First-principles data

crystal & symmetry & system & functional & remark & computed gap between filled and empty levels [eV] \\
\hline
CoO6Sb2 & P-31m & - & PBEsol+SOC & not the ground state & 0.265 \\
Pb8S5Se5Sn2 & P-1 & Ga(Sn), 1 in 4 & HSE06 & - & 0.000 \\
MoO3 & Pnna & neutral Va(Mo), 32-atom cell & DD-r2SCANH & - & 1.897 \\
GeSi & P3m1 & As(Ge) (site 1 of 3), 1 in 12 & PBEsol & - & 0.000 \\
CoPS & Pmn21 & neutral S(P), 24-atom cell & r2SCAN+rVV10 & - & 0.000 \\
LaTaO4 & Cmc21 & Au substituting for Ta, 1 in 4 & vdW-DF3-opt1 & - & 1.289 \\
S2Sn & Fd-3m & Cu(Sn), 25% Cu & rVV10+U & - & 0.000 \\
AlAs2In5Sb4 & P1 & neutral Va(Sb) (site 4 of 4), 36-atom cell & r2SCAN+D3(BJ) & - & 0.000 \\